Calculated properties

PET-OMat-S (machine-learned potential) predicts that Ba1 Li2 in P6/mmm, hexagonal has a unit-cell volume (Z = 1) of 112.6 Å³.

r²SCAN predicts that Ca1 Ge3 Pt1 in I4mm, tetragonal has a unit-cell volume of 198.0 Å³, a number of formula units Z of 2 and a volume per atom of 19.80 Å³.

HSE gives Al1 Ga2 N3 Ti6 in C2/m, monoclinic a unit-cell volume (24 atoms) of 308.7 Å³ and a volume per atom of 12.86 Å³.

LDA predicts that Cu2 O4 Zn1 in I41/amd, tetragonal has a unit-cell volume (28 atoms) of 291.1 Å³.

r2SCAN+rVV10 predicts that Po1 Sn1 Zr1 in P4/nmm, tetragonal has a unit-cell volume of 153.1 Å³ and a number of formula units Z of 2.

r²SCAN predicts that In5 Ni2 Sn1 Sr2 in C2, monoclinic has a unit-cell volume of 487.4 Å³, a number of formula units Z of 2 and a volume per atom of 24.37 Å³.

LDA predicts that Cu4 Ni1 Pd1 in P4/mmm, tetragonal has a unit-cell volume (Z = 1) of 68.25 Å³.

PET-OMAD-S (machine-learned potential) gives S5 Ta1 V1 in P-1, triclinic a unit-cell volume (Z = 2) of 257.5 Å³.

r2SCAN+D3(BJ) predicts that S1 Te3 Zn4 in Amm2, orthorhombic has a unit-cell volume of 411.9 Å³, a number of formula units Z of 2 and a volume per atom of 25.75 Å³.

vdW-DF-cx predicts that cubic Laves phase CaIr2 has a unit-cell volume of 424.0 Å³ and a number of atoms in the cell of 24.

r2SCAN+rVV10 gives Ag2 Si1 Te3 in Imm2, orthorhombic a unit-cell volume (Z = 2) of 360.1 Å³.

GGA-PBEsol gives Be2 Cd1 Hg1 Te4 in P3m1, trigonal a unit-cell volume (8 atoms) of 223.0 Å³.

GGA-PBEsol predicts that Ag1 As1 Ba1 O4 in Cmcm, orthorhombic has a unit-cell volume of 462.1 Å³, a number of formula units Z of 4 and a volume per atom of 16.50 Å³.

PBE+D3(BJ) gives BiNbC2 in R3m a unit-cell volume (hexagonal axes) of 220.1 Å³ and a number of atoms in the cell of 12.

WC predicts that Ba2N2Te in C2/m has a unit-cell volume of 266.2 Å³ and a number of formula units Z of 2.

r²SCAN gives B1 Ca1 Pd2 Rh1 in P4/mmm, tetragonal a unit-cell volume (5 atoms) of 75.35 Å³.

r2SCAN+rVV10 gives Cs3 Ni2 O4 in Cmcm, orthorhombic a unit-cell volume of 689.4 Å³ and a number of atoms in the cell of 36.

LDA predicts that Mn1 O3 Ti1 in R3c, rhombohedral (remark: not the ground state) has a unit-cell volume (hexagonal axes) of 304.8 Å³ and a number of formula units Z of 6.

GGA-PBEsol gives Ge1 Si1 Sn2 in Pm, monoclinic a unit-cell volume of 220.5 Å³, a number of formula units Z of 2 and a volume per atom of 27.56 Å³.

r2SCAN+rVV10 predicts that Cu2IO6 in C2 has a unit-cell volume of 381.6 Å³ and a number of atoms in the cell of 36.

PET-OMAD-S (machine-learned potential) predicts that Ca2AgSn in P4/mmm has a unit-cell volume (4 atoms) of 102.1 Å³ and a volume per atom of 25.53 Å³.

GGA-PBEsol gives PdCo2PtIn2 in P3m1 a unit-cell volume of 89.82 Å³, a number of atoms in the cell of 6 and a volume per atom of 14.97 Å³.

GGA-PBEsol gives MgCdGe in I-4m2 a unit-cell volume (Z = 2) of 132.9 Å³.

GGA-PBE gives VGeSi in F222 a unit-cell volume (Z = 8) of 334.2 Å³.